DFT results

crystal & space group & case & experiment & method & result \\
\hline
diarsenic triselenide & No. 5 & - & As2Se3 (amorphous): density = 4.62 g/cm³ (bulk glass); As2Se3 (phase not stated): cohesive energy = 2.93 eV per atom (heats of formation) & r²SCAN+rVV10 & calculated density 4.82 g/cc; cohesive energy E$_c$ 2.97 eV/atom \\
Na$_3$O$_3$N & No. 35 & - & - & r2SCAN & static dielectric constant κ 9.9 \\
ScMo2B6 & R-3m & - & - & PBEsol & ω$_{log}$ 27.4 meV; London magnetic penetration depth of the defect-free crystal 46 nm; clean-limit coherence length 46 nm; superconducting gap variation over the Fermi surface 44 %; λ$_{ep}$⟨(ħω)²⟩ 1249 meV² \\
(1 0 1)-oriented CuAl2-type FeZr$_2$ surface & - & t$_{film}$ = 6.3 Å & - & LDA & D(E) averaged from about 0.2 eV below to about 0.2 eV above E$_F$ 1.367 states/eV per atom \\
RbTi2SbO6 & Amm2 & - & - & LDA & net spin moment 0.00 μB/atom \\
brucite-type manganese dihydroxide & - & - & - & r2SCAN & net spin moment 0.00 μB/atom \\
AlOs$_4$Si$_3$ & No. 229 & - & - & r2SCAN & E$_{form}$ -0.40 eV/atom \\
zinc-blende SiGe & - & (001) in-plane biaxial strain of +1%, no out-of-plane cell relaxation & - & PBEsol & m$_e$* 0.28 m₀ \\
Ba2WMoO6 & I4/mmm & - & - & r²SCAN+U & calculated density 7.84 g/cc \\
GaAlSb2 & P-4m2 & - & - & PBEsol & lowest optical-branch frequency at the BZ center (negative for an imaginary mode) 56.61 cm^-1; mean phonon thermal conductivity κ$_{ph}$ at a temperature of 300 K 33.25 W/mK; lattice thermal conductivity perpendicular to the c axis at 300 K 34.40 W/mK; κ$_L$,c(300 K) 30.94 W/mK; mean phonon thermal conductivity κ$_{ph}$ at 300 K, excluding phonon-isotope scattering 33.99 W/mK \\
ZnMgSe$_2$ & No. 166 & - & - & PBEsol & mean atomic volume 19.3 A^3/atom \\
Ti$_2$B$_2$C & No. 194 & - & - & r2SCAN & ρ$_{ph}$(300 K) along the best-conducting direction (r2SCAN) 7.45 uOhm cm; ρ$_{max}$/ρ$_{min}$ over crystal directions in r2SCAN 1.33; phonon-limited resistivity at 77 K from the Ziman formula (r2SCAN) 0.24 uOhm cm; phonon-limited (1/ρ)(dρ/dT) at T = 300 K from r2SCAN 0.554 % per K; Drude relaxation time at 300 K (r2SCAN) 49.7 fs; Drude plasma frequency calculated with r2SCAN 3.32 eV \\